Calculated properties

formula, space group, case, functional, remark, result
C9H8BrNO2, P-1, -, r2SCAN+rVV10, -, EFG V_zz (N) -2.56 ×10²¹ V/m²; EFG asymmetry parameter η at the N site 0.22; magnitude of C_Q(N) 1.27 MHz; highest nuclear quadrupole resonance frequency of nitrogen 1.02 MHz; EFG V_zz (Br) 75.1 ×10²¹ V/m²; EFG asymmetry parameter η at the Br site 0.12
Fe3O5Sr2, Cmmm, -, PBEsol+SOC, -, calculated band gap 0.00 eV
HZO, Pc, "vacancy-vacancy pair (VO–VO), ordered arrangement of the alloy atoms", HSE06, -, (0/-2) CTL above the VBM 4.95 eV; (0/-2) CTL below the CBM 0.64 eV; (-2/-4) CTL above the VBM 5.27 eV; (-2/-4) CTL below the CBM 0.32 eV
Ca2AuAs, Fm-3m, -, r2SCAN, without LO-TO splitting, highest phonon wavenumber at q = 0 (without LO–TO splitting) 192 cm^-1
CdMgS2, P-4m2, -, r2SCAN, -, NLO coefficient d_powder 5.36 pm/V; maximum second-order NLO coefficient d for co-polarized fundamental and SH waves 7.32 pm/V; Miller's delta 0.123 pm/V
Cd3S2Te2Zn, R3m, (0001)-plane biaxial strain: +0.5%, HSE06, -, calculated band gap 0.98 eV
Al2HfSc, Cmmm, -, r2SCAN, -, C44 92.7 GPa; C55 60.4 GPa; C66 101 GPa
(123) In6Mg5Sn surface, Immm, terminated by In6Mg5Sn over In6Mg5Sn, r2SCAN, -, work function 3.85 eV
AgGaMg2O4, I-42m, -, r2SCAN+rVV10, -, calculated band gap 1.27 eV
tetragonal AlInAs2(100) [zincblende (110)]/orthorhombic K2PtS2(011) stack, -, -, r2SCAN+rVV10, -, W_sep 0.418 J/m²; shortest distance across the interface 2.74 Å; interface dipole Δ 2.00 eV
BrInO3Te, P2_1/c, -, r2SCAN+rVV10, -, V/N 17.2 Å³ per atom
tetragonal ZrO2(100) (distorted by relaxation)/cubic RuAl(110) stack, -, -, r2SCAN+rVV10, it rests on a soft mode; an idealized interface; this method failed its lab check, relaxed-ion inverse interface capacitance 1.1 m²/F; ΔEOT in the static (relaxed-ion) limit 0.4 Å
Sn2Ge3Si3, Cmm2, -, PBEsol, -, lowest optical phonon frequency at Γ (imaginary shown as negative) 58.61 cm^-1
AgCo2Ru, P3m1, -, OFR2, -, net magnetic moment μ 0.79 μB/atom
interface between GaLa and a-ZrO2, -, -, r2SCAN with HSE06 band edges, a learned potential made the glass; doubtful, p-type SBH 4.33 eV
IrSi3Ti2, P4/mmm, -, PBEsol, -, mean density of states in a window of roughly ±0.2 eV centred on E_F 0.510 states/eV per atom; single-crystal elastic constant C11 329.3 GPa; single-crystal elastic constant C12 75.44 GPa; single-crystal elastic constant C13 133.2 GPa; single-crystal elastic constant C33 286.4 GPa; single-crystal elastic constant C44 77.67 GPa
calcium orthovanadate, C2/m, -, G0W0@r2SCAN, -, calculated spin-orbit-corrected G0W0 minimum direct gap 6.15 eV; calculated minimum direct gap minus fundamental gap from G0W0 with spin-orbit coupling 0.13 eV
Al2Hf3, P4_2/mnm, -, r2SCAN, -, ρλ product along the least favorable axis 22.8 ×10⁻¹⁶ Ω m²
RuV3Zr2, R-3m, -, r2SCAN, -, ρλ product along the least favorable axis 16.0 ×10⁻¹⁶ Ω m²; degree of transport spin polarisation 3 %
Ag4Au3Pt2, C2/m, -, r2SCAN, -, V/N 16.8 Å³ per atom
(110) HfOTi2 surface, Cmmm, terminated by Hf over Ti, r2SCAN, -, work function 3.29 eV
FeNiPt2, P4/mmm, uniaxially strained by -2.25% along [001], r2SCAN, -, V/N 13.4 Å³ per atom
GeS3Sc6Se2, C2/m, -, r2SCAN, -, average Bader volume per Sc atom 11.1 Å^3; average Bader volume per Ge atom 29.2 Å^3; average Bader volume per Se atom 28.5 Å^3; average Bader volume per S atom 25.6 Å^3
RuRh2Pt, I4/mmm, "(100) surface, 7.6 Å film", PBEsol, -, calculated band gap 0.00 eV